compound; space group; theory; g(EF) [per eV per atom]
orthorhombic CaIrGaAl; Cmc21; r²SCAN; 0.46